| Formula | Space group | Functional | Remark | Result |
|---|---|---|---|---|
| Cu$_3$HoS$_3$ | R$\bar{3}$ | r²SCAN+rVV10 | - | unit cell volume (hexagonal axes) 714.8 Å³; number of atoms in the cell 42; volume per atom 17.02 Å³ |
| sulphur trioxide (SO$_3$) | P2$_1$/c | BEEF-vdW | - | unit cell volume (Z = 4) 228.0 Å³ |
| AgAuCuIn | P4$_2$/mmc | r²SCAN+SOC | - | unit cell volume (8 atoms) 134.8 Å³ |
| Al$_3$O$_6$Sc | R3 | SevenNet-l3i5 (machine-learned potential) | - | unit cell volume (hexagonal axes, 30 atoms) 283.8 Å³ |
| AsAuCu$_2$Se$_4$ | P$\bar{4}$2m | PET-MAD-S 1.6 (machine-learned potential) | - | unit cell volume (Z = 1) 183.0 Å³ |
| V9Nb2 | C2/m | r²SCAN | - | unit cell volume (22 atoms) 312.2 Å³; volume per atom 14.19 Å³ |
| D022 TiAl3 | I4/mmm | EAM (force field) | doubtful: it relaxed to a cell whose proportions differ from the given one's by over 8% | unit cell volume (8 atoms) 136.6 Å³; volume per atom 17.08 Å³ |
| BrIIn$_2$ | Pmmn | r²SCAN | - | unit cell volume 281.4 Å³; number of atoms in the cell 8 |
| BiCuIn$_2$Se$_2$ | I$\bar{4}$m2 | LDA | - | unit cell volume (Z = 2) 326.5 Å³ |
| potassium tetrafluoroargentate(III) (KAgF$_4$) | I4/mcm | HSE06 | - | unit cell volume 416.6 Å³; number of atoms in the cell 24; volume per atom 17.36 Å³ |
| praseodymium aluminate (PrAlO$_3$) | Pm$\bar{3}$m | r²SCAN | - | unit cell volume (5 atoms) 53.35 Å³ |
| CuO$_6$SrTe | P312 | BEEF-vdW | - | unit cell volume (9 atoms) 128.6 Å³ |